DFT results

Be2SnGeAs4 (I-4) (at 300 kelvin) was studied in DFT-r2SCAN, where its lattice thermal conductivity κL in the a direction equals 32 W m⁻¹ K⁻¹, its lattice thermal conductivity κl in the b direction equals 32 W m⁻¹ K⁻¹ and its c-axis lattice thermal conductivity equals 27 W m⁻¹ K⁻¹.

Within DFT-r2SCAN, YOF (Pbca) (at 600 kelvin) is found to have a phonon thermal conductivity (κph) of 2.7 W m⁻¹ K⁻¹, a lattice thermal conductivity κ_pure of isotopically pure material of 2.8 W m⁻¹ K⁻¹, a lattice thermal conductivity of a polycrystal with 100 nm grains of 2.5 W m⁻¹ K⁻¹, a lattice component of thermal diffusivity of 0.92 mm²/s, a CV of 3.00 MJ/(m³ K) and a heat-capacity-weighted relative anharmonic linewidth (% of phonon frequency) of 6.8.

Within DFT-r2SCAN, MgAlON (Pca21) (at 300 kelvin) is found to have a lattice thermal conductivity κL in the a direction of 72 W m⁻¹ K⁻¹, a lattice thermal conductivity κl in the b direction of 58 W m⁻¹ K⁻¹ and a c-axis lattice thermal conductivity of 77 W m⁻¹ K⁻¹.

Sc2Ti2O7 (C2/m) (at 300 kelvin) was studied in DFT-r2SCAN, where its lattice thermal conductivity κL in the a direction equals 7.7 W m⁻¹ K⁻¹, its lattice thermal conductivity κl in the b direction equals 6.4 W m⁻¹ K⁻¹ and its c-axis lattice thermal conductivity equals 6.5 W m⁻¹ K⁻¹.

Within r²SCAN+rVV10, CaIn2SnTe4 (P2/m) (at 300 kelvin) (remark: metallic, and in good metals electrons carry most of the heat; the lattice part leaves out scattering by electrons, so may be too high) is found to have a phonon thermal conductivity (κph) of 1.4 W m⁻¹ K⁻¹, a lattice thermal conductivity κ_pure of isotopically pure material of 1.4 W m⁻¹ K⁻¹, a lattice thermal conductivity of a polycrystal with 100 nm grains of 1.3 W m⁻¹ K⁻¹, a lattice component of thermal diffusivity of 1.1 mm²/s, a CV of 1.31 MJ/(m³ K) and a heat-capacity-weighted relative anharmonic linewidth (% of phonon frequency) of 4.1.

Ca3Ga2Sn2SiO12 (I41/acd) (at 600 kelvin) was studied in DFT-r2SCAN, where its lattice thermal conductivity κL in the a direction equals 3.0 W m⁻¹ K⁻¹, its lattice thermal conductivity κl in the b direction equals 3.0 W m⁻¹ K⁻¹ and its c-axis lattice thermal conductivity equals 3.8 W m⁻¹ K⁻¹.

Ba3B2S6 (C2/c) (at 600 K) was studied in r²SCAN+rVV10, where its lattice thermal conductivity κL in the a direction equals 1.0 W m⁻¹ K⁻¹, its lattice thermal conductivity κl in the b direction equals 0.93 W m⁻¹ K⁻¹ and its c-axis lattice thermal conductivity equals 0.83 W m⁻¹ K⁻¹.

Within r²SCAN+U, PbCrO(BO3) (Pnma) (at 600 kelvin) is found to have a phonon thermal conductivity (κph) of 3.4 W m⁻¹ K⁻¹, a lattice thermal conductivity κ_pure of isotopically pure material of 3.4 W m⁻¹ K⁻¹, a lattice thermal conductivity of a polycrystal with 100 nm grains of 2.5 W m⁻¹ K⁻¹, a lattice component of thermal diffusivity of 1.1 mm²/s, a CV of 2.96 MJ/(m³ K) and a heat-capacity-weighted relative anharmonic linewidth (% of phonon frequency) of 2.6.